First-principles data

According to r²SCAN, La2RuRhB2N2 [P-4m2] has an interband ε2 (3 eV) of 12 and an interband ε2 (5 eV) of 5.8.
According to r²SCAN, In<sub>7</sub>Sn<sub>4</sub>Bi [C2/m] has a resistivity times mean free path along worst axis of 14.3 ×10⁻¹⁶ Ω m².
At the r2SCAN, against HSE06's band edges level, Bi on the Se site in ordered Al<sub>2</sub>CSe<sub>0.5</sub>S<sub>0.5</sub> [I-4] shows a defect's donor level, below the conduction-band bottom of 1.23 eV, a defect's acceptor level, above the valence-band top of 1.59 eV and a defect's deepest level, from the nearer band edge of 1.06 eV.
According to r2SCAN+rVV10, Ag2OsBr6 [R-3] has a sizes of spin moments (with spin-orbit coupling, Os) of 1.02 μB.
At the r²SCAN level, CaB<sub>2</sub>TeO<sub>6</sub> [P-1] shows a volume of 12.6 Å³ per atom.
At the r2SCAN + spin-orbit coupling level, p-type conduction in ReTeS [F-43m] (remark: The undoped crystal's own electrons and holes change the coefficient by 10 μV/K or more up to 10¹⁹ per cm³ at 300 K, up to 10¹⁹ at 600 K and up to 10²⁰ at 900 K, and the second set's often at heavier doping and lower temperature too. Those values hang on the gap, and on giving electrons and holes the same relaxation time. r2SCAN usually makes a gap too narrow. HSE06 gives these bands a gap of 0.43 eV) shows a highest power factor over relaxation time (300 K) of 4.8 ×10¹⁰ W/(m K² s), a highest power factor over relaxation time (600 K) of 13 ×10¹⁰ W/(m K² s) and a highest power factor over relaxation time (900 K) of 23 ×10¹⁰ W/(m K² s).
At the r2SCAN+rVV10 level, Rb<sub>2</sub>TcOCl<sub>5</sub> [I4mm] shows a distance to the next valence band of 1.00 eV.
At the r2SCAN with HSE06 band edges level, S on Cd's site in CdZn2S3 [Cc] shows a zero phonon line (hole capture at charge -1) of 1.84 eV, a relaxation energy (hole capture at charge -1) of 0.89 eV, a mean phonon energy (hole capture at charge -1) of 16 meV, a lower bound on the Huang Rhys factor (hole capture at charge -1) of 57.0, a classical barrier to nonradiative capture (hole capture at charge -1) of 0.26 eV and an emission peak if radiative (hole capture at charge -1) of 0.96 eV.
At the HSE06 + spin-orbit coupling level, the AlAs<sub>0.4375</sub>P<sub>0.0625</sub>Sb<sub>0.5</sub>/CdSTe (Te content 6.25%) interface on InP(110) (remark: this method failed a lab check: barrier for electrons) shows an electron barrier from the first layer into the second of -0.951 eV.
According to HSE06, BaNiCo<sub>2</sub>F<sub>8</sub> [P-1] has a theoretical least direct gap of 4.89 eV.
At the r²SCAN level, manganese tetrathiomolybdate (MnMoS<sub>4</sub>) [P-6m2] shows a mean spins with what they induce (Mn) of 2.48 μB.
According to HSE06 + spin-orbit coupling, In0.125Ga0.875As0.1875P0.8125/GaP on GaP(001) has an electron barrier from the first layer into the second of 0.050 eV, a hole barrier from the first layer into the second of 0.241 eV, a theoretical first layer's gap of 1.926 eV and a theoretical second layer's gap of 2.218 eV.
According to r²SCAN, CsCuF<sub>6</sub> [R-3m] has a hole mass (in the ab plane) of 8.9 m_e and a hole mass (along c) of 5.1 m_e.
According to r²SCAN, Ta<sub>2</sub>CN [P4/mmm] has an elastic constant (C11) of 577 GPa, an elastic constant (C12) of 314 GPa, an elastic constant (C13) of 150 GPa, an elastic constant (C33) of 743 GPa, an elastic constant (C44) of 140 GPa and an elastic constant (C66) of 310 GPa.
At the WC level, the (100) surface of CoGa2 [I4/mmm] (7.9 Å film) shows a work function of 4.42 eV.
At the r2SCAN + spin-orbit coupling level, n-type carriers in K<sub>2</sub>LiAlP<sub>2</sub> [Ibam] shows a highest power factor over relaxation time (with a coefficient of at least 100 microvolt per K, 300 K) of 6.3 ×10¹⁰ W/(m K² s).
At the r²SCAN level, La<sub>8</sub>Ge<sub>5</sub>Bi [I-4] shows a resistivity times mean free path along worst axis of 103 ×10⁻¹⁶ Ω m².
At the r²SCAN level, Y6NiSi2S14 [P3] (at 600 K) shows a frequency below which heat is carried (50%) of 44 cm-1 and a frequency below which heat is carried (90%) of 95 cm-1.
According to r²SCAN, ScMg<sub>14</sub>Zn [P4/mmm] has a unscreened plasma energy of free electrons of 4.17 eV, a least unscreened plasma energy over polarisations of 3.93 eV, a lowest plasmon of 11.15 eV, a plasmonic quality −ε1/ε2 at 633 nm of 1.9, a sunlight absorbed by an opaque piece of 16 % and a daylight through a 10 nm film of 22 %.
At the Stillinger-Weber (force field) level, HgZn<sub>2</sub>SeTe<sub>2</sub> [Imm2] shows a volume of 28.1 Å³ per atom.
At the r²SCAN level, calcium indium sulfide (CaIn<sub>2</sub>S<sub>4</sub>) [Cccm] shows a mean Bader basin volume (Ca) of 14.5 Å³, a mean Bader basin volume (In) of 17.4 Å³ and a mean Bader basin volume (S) of 29.9 Å³.
According to r²SCAN, the (101) surface of CaRhIn4 [Pmma] (ending in In over Ca) has a work function of 4.10 eV.
At the r²SCAN level, a neutral V vacancy in Hf3VCN3 [Amm2] (32-atom cell) shows a mean outward shift of the defect site's first shell of neighbours of 0.087 Å and a largest shift of a host atom of 0.114 Å.
At the G₀W₀@r2SCAN level, LiAlSiTe<sub>2</sub>Se<sub>2</sub> [C2] (start: r²SCAN) shows a least direct gap by G0W0 from r2SCAN of 3.43 eV and an excess of the least direct gap over the band gap by G0W0 from r2SCAN of 0.05 eV.
At the r2SCAN+U level, β-chromium phosphate [Cmcm] shows a net moment of 0.00 μB per atom.
According to r²SCAN, Li2Nb3Cl9 [C2/m] has an energy above hull of 25 meV/atom, a cohesive energy of 4.11 eV/atom and a density of 2.83 g/cm³.
At the r²SCAN level, Ca<sub>6</sub>Si<sub>2</sub>O [Fm-3m] shows a bulk modulus of 48 GPa.
According to r²SCAN, NbCo2 [P63/mmc] (-3% biaxial strain in the (10-10) plane) has a net moment of 1.19 μB per atom.
According to r2SCAN + spin-orbit coupling, p-type conduction in CuBeGaSe<sub>3</sub> [Cm] (remark: The undoped crystal's own electrons and holes change the coefficient by 10 μV/K or more up to 10¹⁸ per cm³ at 900 K, and the second set's often at heavier doping and lower temperature too. Those values hang on the gap, and on giving electrons and holes the same relaxation time. r2SCAN usually makes a gap too narrow. HSE06 gives these bands a gap of 1.78 eV) has a highest power factor over relaxation time (300 K) of 13 ×10¹⁰ W/(m K² s), a highest power factor over relaxation time (600 K) of 23 ×10¹⁰ W/(m K² s) and a highest power factor over relaxation time (900 K) of 31 ×10¹⁰ W/(m K² s).
At the r²SCAN level, Ti2TcPd5 [Pmmm] (remark: the magnetic order is undecided) shows a net moment of 0.00 μB per atom.
At the r2SCAN+rVV10 level, Rb<sub>2</sub>NaTaS<sub>4</sub> [P-1] shows an energy above hull of 0.0 meV/atom, a cohesive energy of 4.38 eV/atom, a density of 3.56 g/cm³ and a formation energy with spin-orbit coupling of -1.448 eV/atom.
At the r2SCAN+rVV10 level, C<sub>14</sub>H<sub>12</sub>CuN<sub>6</sub>O<sub>2</sub>S<sub>2</sub> [P-1] shows a mean Bader basin volume (Cu) of 10.0 Å³, a mean Bader basin volume (C) of 9.8 Å³, a mean Bader basin volume (O) of 16.8 Å³, a mean Bader basin volume (N) of 16.7 Å³, a mean Bader basin volume (H) of 5.0 Å³ and a mean Bader basin volume (S) of 28.9 Å³.